Crystal, Space group, Functional, Bulk elastic modulus [GPa]
rhombohedral Nb2TaC2, No. 166, DFT (r2SCAN), 264
tetragonal Cu4Y3La, No. 123, DFT (r2SCAN), 69
Co4MnS8, C2/m, DFT (r2SCAN), 71
elpasolite BiNaCs2Cl6, -, r2SCAN+rVV10, 24